CuCd2GaTe4 [I-42m] was studied in r²SCAN+SOC (remark: The undoped crystal's own electrons and holes change the coefficient by 10 μV/K or more up to 10¹⁹ per cm³ at 900 K, and the second set's often at heavier doping and lower temperature too. Those values hang on the gap, and on giving electrons and holes the same relaxation time. r2SCAN usually makes a gap too narrow. HSE06 gives these bands a gap of 1.09 eV), where its intrinsic carrier density at 600 K equals 2.7e+16 cm⁻³ and its intrinsic carrier density at 900 K equals 5e+17 cm⁻³.
SrBiO3 [C2/c] was studied in HSE06+SOC, where its intrinsic carrier density at 900 K equals 5.8e+16 cm⁻³.
Zr2NiP2 [P63/mmc] was studied in HSE06+SOC, where its intrinsic carrier density at 300 K equals 7.3e+20 cm⁻³, its intrinsic carrier density at 600 K equals 7.8e+20 cm⁻³ and its intrinsic carrier density at 900 K equals 8.7e+20 cm⁻³.
Within HSE06+SOC, GeNb3S6 [P63/mcm] is found to have an intrinsic carrier density at 300 K of 3.2e+21 cm⁻³, an intrinsic carrier density at 600 K of 3.2e+21 cm⁻³ and an intrinsic carrier density at 900 K of 3.2e+21 cm⁻³.
CuAu-type CuInTe2 was studied in HSE06+SOC, where its intrinsic carrier density at 300 K equals 1.6e+13 cm⁻³, its intrinsic carrier density at 600 K equals 3.3e+16 cm⁻³ and its intrinsic carrier density at 900 K equals 5.8e+17 cm⁻³.
CuInZrS3 [Cmcm] was studied in r²SCAN+SOC (remark: The undoped crystal's own electrons and holes change the coefficient by 10 μV/K or more up to 10¹⁸ per cm³ at 600 K and up to 10¹⁹ at 900 K, and the second set's often at heavier doping and lower temperature too. Those values hang on the gap, and on giving electrons and holes the same relaxation time. r2SCAN usually makes a gap too narrow. HSE06 gives these bands a gap of 1.14 eV), where its intrinsic carrier density at 600 K equals 1.3e+17 cm⁻³ and its intrinsic carrier density at 900 K equals 2.6e+18 cm⁻³.
CuPtAsS2 [Cmc21] was studied in HSE06+SOC, where its intrinsic carrier density at 300 K equals 2.7e+15 cm⁻³, its intrinsic carrier density at 600 K equals 5.9e+17 cm⁻³ and its intrinsic carrier density at 900 K equals 5.7e+18 cm⁻³.
Sr2Zn2Sb2O [P63/mmc] was studied in r²SCAN+SOC (remark: The undoped crystal's own electrons and holes change the coefficient by 10 μV/K or more up to 10¹⁸ per cm³ at 900 K, and the second set's often at heavier doping and lower temperature too. Those values hang on the gap, and on giving electrons and holes the same relaxation time. r2SCAN usually makes a gap too narrow. HSE06 gives these bands a gap of 0.94 eV), where its intrinsic carrier density at 600 K equals 2.5e+16 cm⁻³ and its intrinsic carrier density at 900 K equals 5.2e+17 cm⁻³.
Ba4Au2AsP [P2/m] was studied in r²SCAN+SOC (remark: The undoped crystal's own electrons and holes change the coefficient by 10 μV/K or more up to 10¹⁹ per cm³ at 600 K and up to 10²⁰ at 900 K, and the second set's often at heavier doping and lower temperature too. Those values, of which some even have their sign reversed, hang on the gap, and on giving electrons and holes the same relaxation time. r2SCAN usually makes a gap too narrow. HSE06 gives these bands a gap of 0.93 eV), where its intrinsic carrier density at 600 K equals 3.3e+17 cm⁻³ and its intrinsic carrier density at 900 K equals 6.4e+18 cm⁻³.
Within HSE06+SOC, IrBiAs [P21/c] is found to have an intrinsic carrier density at 300 K of 2e+16 cm⁻³, an intrinsic carrier density at 600 K of 1.6e+18 cm⁻³ and an intrinsic carrier density at 900 K of 1e+19 cm⁻³.
Within HSE06+SOC, Cu2Ga2TeS3 [C2] is found to have an intrinsic carrier density at 900 K of 6.9e+14 cm⁻³.
CaSn2O3 [Pnma] was studied in r²SCAN+SOC, where its intrinsic carrier density at 900 K equals 3.2e+15 cm⁻³.